Simulation summary

Compound  Symmetry  System  Functional  Remark  Result
Ag3Ca3Sb2As  P-62m  -  r²SCAN  -  absorption of a small sphere in water (400 to 700 nm) 8.3 μm²/μm³; absorption of a small sphere in water (700 to 1350 nm) 2.1 μm²/μm³
Pd2SrSi  Cmcm  -  r²SCAN  -  nearest neighbours (Pd–Si) 2.36 Å; nearest neighbours (Sr–Pd) 3.17 Å
TiAgLaO4  P4/nmm  -  r²SCAN  has imaginary modes  most imaginary phonon frequency -14 cm-1; highest phonon frequency 848 cm-1
MgAg2F8  P2_1/c  at a temperature of 300 K  r²SCAN  -  lattice thermal conductivity 2.1 W/(m K); isotopically pure lattice thermal conductivity 2.1 W/(m K); lattice thermal conductivity in 100 nm grains 1.7 W/(m K); lattice thermal diffusivity 0.80 mm²/s; isochoric heat capacity 2.59 MJ/(m³ K); heat capacity weighted anharmonic linewidth percent of frequency 3.3
TaW2  I4/mmm  -  r²SCAN  -  states at the Fermi level per eV per atom of its element (Ta 5d) 0.33; states at the Fermi level per eV per atom of its element (W 5d) 0.26
Sr2NaKCl6  R3  under uniaxial strain of +2.25% in the [11-20] direction, other dimensions fixed  PBEsol+D3(BJ)  -  mean electron mass 0.43 electron masses
HfTiTe4  Imm2  -  TPSS  doubtful: it includes the strain energy of another functional's geometry  energy of formation -0.56 eV per atom
AgPtRh  P2/m  (1+1) SL  HSE  -  volume 15.3 Å³ per atom